## La3GdO4Cl4 in Pmm2, No. 25
DFT-r2SCAN results
distance to the next valence band of its spin: 0.00 eV

## Bi3CoO6 in Cmc2_1, No. 36
r2SCAN+U results
distance to the next valence band of its spin: 0.00 eV

## Sc2In3PuTe6 in C2/m, No. 12
r2SCAN+rVV10 results
distance to the next valence band of its spin: 0.48 eV

## TlCoScCl6 in C2, No. 5
r2SCAN+U+rVV10 results
distance to the next valence band of its spin: 0.06 eV

## KAgScCl6 in C2
r2SCAN+rVV10 results
distance to the next valence band of its spin: 0.20 eV

## La5Mo2O12 in P1, No. 1
r2SCAN+U results
distance to the next valence band of its spin: 0.40 eV

## Cr2Ti6O15 in P-1, No. 2
r2SCAN+U results
distance to the next valence band of its spin: 0.24 eV

## KNiRhS3 in P2_1/m, No. 11
DFT-r2SCAN results
distance to the next valence band of its spin: 0.15 eV

## Cs2KYbBr6 in Fm-3m, No. 225
r2SCAN+rVV10 results
distance to the next valence band of its spin: 0.00 eV

## K3CePu2Se6 in C2/m, No. 12
r2SCAN+rVV10 results
distance to the next valence band of its spin: 0.40 eV
distance to the valence top of the other spin: 1.65 eV

## Lu4MnS7 in Cm, No. 8
DFT-r2SCAN results
distance to the next valence band of its spin: 0.02 eV